Computed values

Cs₂RbPuO₅ in Immm by r2SCAN -> distance to the next valence band of its spin 0.06 eV
PbMnF6 in Fm-3m by r²SCAN+U -> distance to the next valence band of its spin 0.75 eV